| formula | symmetry | functional | remark | result |
|---|---|---|---|---|
| RbAlO2 | I-42d | GGA-PBEsol | - | conventional cell volume 245.6 Å³; number of formula units Z 4 |
| triclinic C₁₁H₂₀N₂O₃ | P1 | rVV10 | - | cell volume 294.2 Å³; number of formula units Z 1 |
| hexagonal SiGe | P6₃/mmc | MACE-MPA-0 (machine-learned potential) | - | volume of the unit cell (4 atoms) 73.52 Å³; volume per atom 18.38 Å³ |
| MgSc2O4 | I4/mmm | GGA-PBE | - | volume of the conventional unit cell 157.2 Å³; number of formula units Z 2 |
| cubic AcIr | Pm3̄m | GGA-PBE | - | unit cell volume 51.22 Å³; number of atoms in the cell 2 |
| rhombohedral Ag₁₆Ta₁₅ReO₄₈ | R3̄ | r²SCAN | - | conventional cell volume (hexagonal axes) 2899 Å³; number of formula units Z 3 |
| tetragonal K₂TlVSe₄ | I4̄2m | HSE | - | unit cell volume 501.0 Å³; number of formula units Z 2 |
| cubic HfRuRhGa | F4̄3m | PET-OMat-S (machine-learned potential) | - | unit cell volume 247.0 Å³; number of formula units Z 4 |
| orthorhombic NiAu₂Cu | Pmmm | GGA-PBEsol | doubtful: it relaxed to a cell whose proportions differ from the given one's by over 8% | unit-cell volume (Z = 1) 55.67 Å³ |
| monoclinic NbTeSeI₂ | C2/m | HSE06+D3 | - | conventional cell volume 639.6 Å³; number of formula units Z 4; volume per atom 31.98 Å³ |
| trigonal Zr₃O | P3̄1m | r²SCAN | - | conventional cell volume 144.6 Å³; number of formula units Z 2 |
| tetragonal LaPd₂GeSb | P4/nmm | PET-OMat-S (machine-learned potential) | - | unit cell volume (Z = 2) 214.5 Å³; volume per atom 21.45 Å³ |
| LiSc2Ga3 | P63/mmc | r²SCAN | - | volume of the conventional unit cell (12 atoms) 212.0 Å³; volume per atom 17.67 Å³ |
| orthorhombic cobalt tellurite (CoTeO₃) | Pnma | r²SCAN | - | conventional cell volume 239.4 Å³; number of atoms in the cell 20 |
| Pb2LuOsO6 | P21/c | r²SCAN | - | volume of the unit cell 273.8 Å³; number of atoms in the cell 20 |
| orthorhombic WMo₂VS₈ | Imm2 | rev-vdW-DF2 | - | unit cell volume 422.9 Å³; number of formula units Z 2 |